Simulation summary

PdGe₁₁O₂₄ in P-1; r²SCANh; magnetic moment 0.00 Bohr magnetons per atom
Tl₃NpSb₃S₈ in R-3m; r²SCAN+rVV10; magnetic moment 0.00 Bohr magnetons per atom
Rb₂Li₂PaS₄ in C2/m; r²SCAN+rVV10; magnetic moment 0.00 Bohr magnetons per atom
FeAlSi in P4mm; DFT-r2SCAN; magnetic moment 0.00 Bohr magnetons per atom
Co4PdPt3 in Cm; DFT-PBEsol; magnetic moment 1.13 Bohr magnetons per atom
NbFeAl in Amm2; DFT-r2SCAN; magnetic moment 0.32 Bohr magnetons per atom
Cs₃KOs₂O₈ in P-3m1; DFT-r2SCAN; magnetic moment 0.00 Bohr magnetons per atom
Cu2Zn2SiS2Cl2 in I-4m2; DFT-HSE06; magnetic moment 0.00 Bohr magnetons per atom
SrPu₃Br₈ in R-3m; r²SCAN+rVV10; magnetic moment 1.50 Bohr magnetons per atom
Gd₂WO₆ in P2₁2₁2₁; r²SCAN+U (remark: the magnetic order is undecided); magnetic moment 0.00 Bohr magnetons per atom
ErAlO₃ perovskite; r²SCAN0 (remark: 4f moments left out); magnetic moment 0.00 Bohr magnetons per atom
U₃O₈ in Cmmm, +0.75% equibiaxial strain in (010); MS1; magnetic moment 0.18 Bohr magnetons per atom
Ni₃TiSe₂S₂ in Cmm2; DFT-r2SCAN; magnetic moment 0.00 Bohr magnetons per atom
Na₂Mg₃F₈ in Cmcm; r²SCAN+rVV10; magnetic moment 0.00 Bohr magnetons per atom
K₂CuP in Cmcm; DFT-r2SCAN; magnetic moment 0.00 Bohr magnetons per atom
Ag₂RuBr₆ in R-3; revTPSS; magnetic moment 0.22 Bohr magnetons per atom
L12 ScIn₃; r²SCAN+rVV10; magnetic moment 0.00 Bohr magnetons per atom
post-perovskite CaIrO₃, (110) facet, 12.1 Å thick film; DFT-r2SCAN (remark: doubtful); magnetic moment 0.18 Bohr magnetons per atom
D03 Mn₃Ga, +3% equibiaxial strain in (111); r²SCAN-L; magnetic moment 0.00 Bohr magnetons per atom [experiment: Mn3Ga (cubic D0_3, Fm-3m): saturation moment per atom = 0.133 μB (film, 300 K, on V-buffered MgO, possible atomic disorder)]
C₁₂H₂₀Cl₈N₂Ni₃O₂ in P-1; r²SCAN+rVV10; magnetic moment 0.00 Bohr magnetons per atom
MnIr₃ in P4/mmm, (110) biaxial strain, ε∥ = +2.25%, ε⊥ = 0; DFT (LDA) (remark: not the ground state); magnetic moment 0.00 Bohr magnetons per atom
BaPr2Te2F4 in I4/mmm; DFT-r2SCAN (remark: 4f moments left out); magnetic moment 0.00 Bohr magnetons per atom
MgMn₂SnO₆ in R3; r²SCAN+U; magnetic moment 0.80 Bohr magnetons per atom
K₃Tl₃NiBr₈ in R-3m; r²SCAN+U+rVV10; magnetic moment 0.00 Bohr magnetons per atom